Computed values

MACE-MPA-0 (machine-learned potential) gives tetragonal La2Ni2O5 (space group P4_2/m) a unit cell volume (18 atoms) of 250.3 Å³ and a volume per atom of 13.90 Å³.